- Co6LaSi6 (P6/mmm): DFT (r2SCAN) field gradient Vzz (La) -6.23 ×10²¹ V/m², field gradient's asymmetry (La) 0.00, quadrupole coupling size (La) 31.0 MHz, highest NQR line (La) 6.65 MHz, field gradient Vzz (Co) -1.47 ×10²¹ V/m², field gradient's asymmetry (Co) 0.32
- AlCu9Sr2 (Cmmm): DFT (r2SCAN) interband ε2 (3 eV) 6.3, interband ε2 (5 eV) 4.8
- Al3La6Ni4RuSn (P-6m2): DFT (r2SCAN) states at the Fermi level 0.87 per eV per atom
- CaCl6CrK (P-31c): r2SCAN+U+rVV10 Curie temperature 1.0 K, mean field temperature 1.3 K, Curie Weiss temperature 1.3 K, magnon bandwidth 0.29 meV, spin wave stiffness 1.8 meV Å², exchange stiffness 0.01 pJ/m
- PX-phase lead titanate, antisite Ti on the Pb sublattice (TiPb): DD-RSH-CAM (remark: further charges may be stable) transition level above valence band (+2/+1) 2.59 eV
- Sr2MnPt4Ge3 (P-4m2): DFT (r2SCAN) electrons per atom (filled shells, Mn 3d) 5.5, band centre from the Fermi level (filled shells, Mn 3d) -3.40 eV, electrons per atom (filled shells, Pt 5d) 9.1, band centre from the Fermi level (filled shells, Pt 5d) -3.72 eV, electrons per atom (filled shells, Ge 4s) 1.6, band centre from the Fermi level (filled shells, Ge 4s) -9.11 eV
- Al3La3NiSi2 (P-62m): DFT (r2SCAN) shear modulus 36.9 GPa, Young's modulus 95.2 GPa, Poisson ratio 0.29, density 5.19 g/cm³, hydrostatic bulk modulus 74.1 GPa, universal anisotropy index 2.5
- KSeTe2Th2 (01-12) (P-3m1): DFT (PBEsol) work function 2.83 eV